## monolayer PdS2 on Pt(100)
r2SCAN+rVV10 results
unrelaxed work of separation W_sep: 1.889 J/m2
equilibrium interlayer distance d_eq: 2.228 Å
contact work function: 5.842 eV
VL shift on addition of the two-dimensional layer: -1.076 eV

## tetragonal ordered MgZr₀.₇₅Ti₀.₂₅O₃ [#123], at 2 gigapascals
PBEsol results
reciprocal of the direction-averaged inverse hole effective mass: 1.645 m₀